Computed values

Ag2InGe in P4/mmm
functional: r²SCAN+rVV10+SOC
unit cell volume (4 atoms): 75.12 Å³